First-principles data

Cd6Si5Sb12 (I-43m) was studied in r²SCAN, where its volume of the conventional unit cell equals 1552 Å³ and its number of atoms in the cell equals 46. AgScIr2O6 (R3) was studied in r²SCAN, where its volume of the conventional unit cell (hexagonal axes, 30 atoms) equals 354.6 Å³ and its volume per atom equals 11.82 Å³. Ir2RhPt (I-4m2) was studied in r²SCAN, where its volume of the conventional unit cell equals 114.5 Å³ and its number of formula units Z equals 2. Within DFT-LDA, chalcopyrite AgInS2 is found to have a volume of the conventional unit cell (Z = 4) of 372.9 Å³ and a volume per atom of 23.31 Å³. Ti3Te (Pm-3n) was studied in r²SCAN, where its volume of the conventional unit cell (8 atoms) equals 139.0 Å³. Within GGA-PBEsol, Pb3SnNb2O9 (P4/mmm) is found to have a volume of the conventional unit cell of 199.8 Å³ and a number of formula units Z of 1. Ti5Ru (P63/mmc) was studied in PET-OMat-S (machine-learned potential), where its volume of the conventional unit cell (Z = 2) equals 200.7 Å³ and its volume per atom equals 16.72 Å³. Within PET-MAD-S 1.6 (machine-learned potential), VMo3 (Immm) is found to have a volume of the conventional unit cell of 120.3 Å³ and a number of formula units Z of 2. Within r²SCAN, orthorhombic FeSe2 is found to have a volume of the conventional unit cell of 98.65 Å³ and a number of formula units Z of 2. PtZn (P63/mmc) was studied in DFT-LDA, where its volume of the conventional unit cell (Z = 2) equals 63.22 Å³ and its volume per atom equals 15.81 Å³. PbFe2SnO6 (P4/mmm) was studied in PET-OMat-S (machine-learned potential), where its volume of the conventional unit cell (10 atoms) equals 119.7 Å³. cubic CoSe2 (Pa-3) was studied in r²SCAN, where its volume of the conventional unit cell equals 195.1 Å³ and its number of formula units Z equals 4. Within r²SCAN, delta′-NbN (P63/mmc) is found to have a volume of the conventional unit cell (4 atoms) of 42.61 Å³. PbMnPuO5 (P-1) was studied in r2SCAN+U, where its volume of the conventional unit cell (16 atoms) equals 251.5 Å³ and its volume per atom equals 15.72 Å³. Within DFT-LDA, AgCu3Al3 (R3m) is found to have a volume of the conventional unit cell (hexagonal axes) of 281.6 Å³ and a number of atoms in the cell of 21. Within GGA-PBEsol, PbCd3S4 (Pm) is found to have a volume of the conventional unit cell (Z = 1) of 212.5 Å³. Sb4S3 (R-3m) was studied in r2SCAN+D4, where its volume of the conventional unit cell (hexagonal axes, 21 atoms) equals 559.9 Å³. Within HSE06+D3, InF3 (R-3c) is found to have a volume of the conventional unit cell (hexagonal axes) of 355.9 Å³ and a number of atoms in the cell of 24. Within GGA-PBEsol, Mo4InS8 (F-43m) is found to have a volume of the conventional unit cell of 943.4 Å³, a number of formula units Z of 4 and a volume per atom of 18.14 Å³. Within DFT-LDA, K2AgSbBr6 (Fm-3m) is found to have a volume of the conventional unit cell of 1293 Å³, a number of formula units Z of 4 and a volume per atom of 32.31 Å³. Within GGA-PBEsol, KLiTaNbO6 (R3) is found to have a volume of the conventional unit cell (hexagonal axes) of 368.0 Å³ and a number of atoms in the cell of 30. Fe2Co2Al (R-3m) was studied in GGA-PBEsol, where its volume of the conventional unit cell (hexagonal axes) equals 167.0 Å³ and its number of formula units Z equals 3. Within GGA-PBEsol, ScVSi (P4/nmm) is found to have a volume of the conventional unit cell (6 atoms) of 96.79 Å³. Within GGA-PBEsol, HfTi2Co4Sn2Sb (Imm2) is found to have a volume of the conventional unit cell (Z = 2) of 316.4 Å³.